DFT results

Formula, Space group, System, Theory, Remark, Result
tetragonal indium(II) selenide, No. 140, -, r2SCAN+rVV10, -, volume 27.3 Å³/atom
triclinic Ti15PdK16S40, No. 1, -, r2SCANh, -, volume 24.2 Å³/atom
monoclinic Ta4Cu2O11, No. 15, -, r2SCAN+U, -, shear modulus 49 GPa; Young's modulus 136 GPa
tetragonal AlZn2Hf, No. 123, -, r²SCAN, -, interband ε2 (3 eV) 15; interband ε2 (5 eV) 12
tetragonal SnTiMg2, No. 123, -, MACE-MPA-0 (machine-learned potential), -, lowest optical phonon at the zone centre (negative if imaginary) 143.1 cm⁻¹
tetragonal Ge7Si, No. 115, "uniaxially strained by +2% along [100], zero transverse strain", PET-OMAD-S (machine-learned potential), without LO-TO splitting, top optical phonon 372 cm-1
B-V2O5, C2/c, "(100) surface, ending in O over V", r²SCAN, -, tensile surface stress averaged over directions -3.0 N/m
orthorhombic VBaSeS2, No. 38, -, r2SCAN+SOC, -, magnetic anisotropy constant 0.098 MJ/m³; magnetic anisotropy energy 0.072 meV per magnetic atom; spin magnetisation 0.10 T